Simulation summary

r2SCAN+rVV10 predicts that GaSiSe3 in #12 has a distance to the next valence band of 0.14 eV.
r2SCAN+rVV10 predicts that Ba3OS2 in #15 has a distance to the next valence band of 0.00 eV.
r2SCAN+rVV10 gives C2H3Cl3GaN in #62 a distance to the next valence band of 0.00 eV.
r2SCAN+rVV10 gives Li2ZnAt4 in #121 a distance to the next valence band of 0.00 eV.